Computed values

- Ca3AsP (space group Ibca): diffusion Monte Carlo on cohesion (with LDA's fixed nodes) diffusion Monte Carlo cohesive energy 3.58 eV per atom
- monoclinic Sr2(O2)F2 (space group C2/m): diffusion Monte Carlo on cohesion (with LDA's fixed nodes) diffusion Monte Carlo cohesive energy 4.92 eV per atom